formula	space group	theory	total magnetic moment [μB/formula unit]
BeWB	No. 187	DFT-PBEsol	0.00